HSE06 gives the (1 0 0) surface of Ag3AsSe4 (Pmn2_1) (8.0 Å slab) a surface electron affinity (EA) of 3.23 eV.